DFT results

BiP$_3$S$_4$Y$_4$ (I-42m, #121) was studied in LDA (remark: doubtful: it includes the strain energy of another functional's geometry), where its formation energy referenced to the P4/nmm phases of YBiS and YPS equals 11.49 meV atom⁻¹.